| Compound | Symmetry | Method | Result |
|---|---|---|---|
| monoclinic CuMgAs2O7 | P21/c, #14 | r2SCAN meta-GGA | single-axis rms displacement u_rms (Cu, 298 K) 0.087 Å; single-axis rms displacement u_rms (Mg, 298 K) 0.082 Å; single-axis rms displacement u_rms (As, 298 K) 0.069 Å; single-axis rms displacement u_rms (O, 298 K) 0.103 Å |
| rhombohedral NdFe3(BO3)4 (neodymium ferroborate) | R32, #155 | r2SCAN+U | single-axis rms displacement u_rms (Nd, 298 K) 0.085 Å; single-axis rms displacement u_rms (Fe, 298 K) 0.069 Å; single-axis rms displacement u_rms (B, 298 K) 0.074 Å; single-axis rms displacement u_rms (O, 298 K) 0.093 Å |
| GaTe | R3m | r2SCAN+rVV10 | single-axis rms displacement u_rms (Ga, 298 K) 0.119 Å; single-axis rms displacement u_rms (Te, 298 K) 0.113 Å |
| rhombohedral magnesium manganese fluoride MgMnF6 | R-3, #148 | r2SCAN+U | single-axis rms displacement u_rms (Mg, 298 K) 0.086 Å; single-axis rms displacement u_rms (Mn, 298 K) 0.075 Å; single-axis rms displacement u_rms (F, 298 K) 0.107 Å |
| defect spinel Zn2Ti3O8 | - | r2SCAN meta-GGA | single-axis rms displacement u_rms (Zn, 298 K) 0.077 Å; single-axis rms displacement u_rms (Ti, 298 K) 0.073 Å; single-axis rms displacement u_rms (O, 298 K) 0.078 Å |
| orthorhombic strontium bismuth copper sulfide SrBi3CuS6 | Pmc21, #26 | r2SCAN meta-GGA | single-axis rms displacement u_rms (Sr, 298 K) 0.108 Å; single-axis rms displacement u_rms (Bi, 298 K) 0.125 Å; single-axis rms displacement u_rms (Cu, 298 K) 0.139 Å; single-axis rms displacement u_rms (S, 298 K) 0.106 Å |
| monoclinic lanthanum magnesium rhodium oxide La2MgRhO6 | P21/c, #14 | r2SCAN meta-GGA | single-axis rms displacement u_rms (La, 298 K) 0.074 Å; single-axis rms displacement u_rms (Mg, 298 K) 0.067 Å; single-axis rms displacement u_rms (Rh, 298 K) 0.053 Å; single-axis rms displacement u_rms (O, 298 K) 0.084 Å |
| orthorhombic Mg3(BO3)2 (magnesium orthoborate) | Pnnm, #58 | r2SCAN meta-GGA | single-axis rms displacement u_rms (Mg, 298 K) 0.071 Å; single-axis rms displacement u_rms (B, 298 K) 0.066 Å; single-axis rms displacement u_rms (O, 298 K) 0.070 Å |
| LaNi2Al5 | Immm | r2SCAN meta-GGA | single-axis rms displacement u_rms (La, 298 K) 0.081 Å; single-axis rms displacement u_rms (Ni, 298 K) 0.072 Å; single-axis rms displacement u_rms (Al, 298 K) 0.081 Å |
| orthorhombic calcium platinum oxide Ca2PtO4 | Cmmm, #65 | r2SCAN meta-GGA | single-axis rms displacement u_rms (Ca, 298 K) 0.081 Å; single-axis rms displacement u_rms (Pt, 298 K) 0.059 Å; single-axis rms displacement u_rms (O, 298 K) 0.077 Å |
| Ce2Ac2O7 | Fd-3m | r2SCAN meta-GGA | single-axis rms displacement u_rms (Ce, 298 K) 0.063 Å; single-axis rms displacement u_rms (Ac, 298 K) 0.074 Å; single-axis rms displacement u_rms (O, 298 K) 0.092 Å |
| orthorhombic NdMnO3 (neodymium manganite) | Pnma, #62 | r2SCAN+U | single-axis rms displacement u_rms (Nd, 298 K) 0.069 Å; single-axis rms displacement u_rms (Mn, 298 K) 0.064 Å; single-axis rms displacement u_rms (O, 298 K) 0.079 Å |
| rhombohedral Li2ZrTeO6 | R3, #146 | r2SCAN meta-GGA | single-axis rms displacement u_rms (Li, 298 K) 0.122 Å; single-axis rms displacement u_rms (Zr, 298 K) 0.058 Å; single-axis rms displacement u_rms (Te, 298 K) 0.050 Å; single-axis rms displacement u_rms (O, 298 K) 0.077 Å |
| monoclinic CrSb2S6 | C2/m, #12 | r2SCAN+rVV10 | single-axis rms displacement u_rms (Cr, 298 K) 0.084 Å; single-axis rms displacement u_rms (Sb, 298 K) 0.094 Å; single-axis rms displacement u_rms (S, 298 K) 0.099 Å |
| NiAs-type IrSn | P63/mmc, #194 | r2SCAN meta-GGA | single-axis rms displacement u_rms (Ir, 298 K) 0.075 Å; single-axis rms displacement u_rms (Sn, 298 K) 0.078 Å |
| NaGaO2 | Pna21 | r2SCAN meta-GGA | single-axis rms displacement u_rms (Na, 298 K) 0.115 Å; single-axis rms displacement u_rms (Ga, 298 K) 0.078 Å; single-axis rms displacement u_rms (O, 298 K) 0.098 Å |
| orthorhombic barium magnesium zinc sulfide BaMgZnS3 | Cmcm, #63 | r2SCAN meta-GGA | single-axis rms displacement u_rms (Ba, 298 K) 0.114 Å; single-axis rms displacement u_rms (Mg, 298 K) 0.110 Å; single-axis rms displacement u_rms (Zn, 298 K) 0.098 Å; single-axis rms displacement u_rms (S, 298 K) 0.098 Å |
| tetragonal hafnium copper germanide HfCuGe2 | P4/nmm, #129 | r2SCAN meta-GGA | single-axis rms displacement u_rms (Hf, 298 K) 0.064 Å; single-axis rms displacement u_rms (Cu, 298 K) 0.083 Å; single-axis rms displacement u_rms (Ge, 298 K) 0.074 Å |
| Gd2Ir2O7 | Fd-3m | r2SCAN meta-GGA | single-axis rms displacement u_rms (Gd, 298 K) 0.074 Å; single-axis rms displacement u_rms (Ir, 298 K) 0.048 Å; single-axis rms displacement u_rms (O, 298 K) 0.072 Å |
| cubic perovskite potassium magnesium hydride | - | r2SCAN meta-GGA | single-axis rms displacement u_rms (K, 298 K) 0.111 Å; single-axis rms displacement u_rms (Mg, 298 K) 0.092 Å; single-axis rms displacement u_rms (H, 298 K) 0.161 Å |
| monoclinic scandium vanadium oxide Sc2V4O9 | P2/c, #13 | r2SCAN+U | single-axis rms displacement u_rms (Sc, 298 K) 0.064 Å; single-axis rms displacement u_rms (V, 298 K) 0.060 Å; single-axis rms displacement u_rms (O, 298 K) 0.071 Å |